We ran r²SCAN on a (100)-oriented surface of monoclinic NaO4Rb3Ti [P21/c, #14] (Rb-terminated, with O beneath) and found that its direction-averaged surface stress (tensile positive) is 0.1 N/m.
We ran r²SCAN on a (110)-oriented surface of tetragonal Co4Pt [I4/m, #87] (Co-terminated, with Co and Pt beneath) and found that its direction-averaged surface stress (tensile positive) is -0.3 N/m.